compound	space group	case	experiment	functional	remark	intrinsic resistivity at 300 K [μΩ-cm]
Rh2ZnGe	P4/mmm	-	-	DFT-r2SCAN	-	18.1
SrLaZn2Sb2	P-3m1	on the lattice of SrLaCu2Sb2	-	DFT-r2SCAN	-	66.9
Ba3MnN3	#176	-	-	DFT-PBEsol	-	220.0
Cu3Ni	#139	-	Cu0.75Ni0.25 (alloy, Fm-3m): resistivity = 30.6 μΩ cm (polycrystal, 293 K, annealed, nominal composition)	DFT-PBEsol	-	2.3
Y3PdAl3Si2	#189	-	-	DFT-r2SCAN	-	49.0
Zr4NiSn	#97	-	-	DFT-PBEsol	-	137.8
V8Rh	#148	-	-	DFT-PBEsol	-	20.6
AuIn	P63/mmc	-	-	DFT-PBEsol	-	11.0
WIr	P4/nmm	-	-	DFT-PBEsol	-	34.7
LiLaSn2	Cmcm	-	-	PBEsol + spin-orbit coupling	-	50.0
SrLa	P-3m1	-	-	DFT-PBEsol	-	158.7
VSn	#139	-	-	DFT-r2SCAN	-	56.6
Ti2CSb	#166	-	-	DFT-r2SCAN	-	33.1
NaPt3B	P6/mmm	-	-	PBEsol + spin-orbit coupling	-	9.2
HfNb15	Pm-3m	-	-	DFT-r2SCAN	-	35.0
PtZn3	#139	-	-	PBEsol + spin-orbit coupling	-	11.0
NbMoN2	Pnnm	-	-	DFT-PBEsol	-	26.1
ScPd2Sb	#139	-	-	DFT-PBEsol	doubtful	75.6
NiCuSb2	#164	-	-	DFT-r2SCAN	-	9.2
Y2Cu2In	#71	-	-	DFT-PBEsol	-	38.4
MgScIrPt	F-43m	-	-	DFT-r2SCAN	-	7.0
ZrNb2C2	#71	-	-	DFT-r2SCAN	-	18.0
Ba2BiSb2	#71	-	-	PBEsol + spin-orbit coupling	-	100.0
Au2InGa2	P63/mmc	-	-	PBEsol + spin-orbit coupling	-	14.0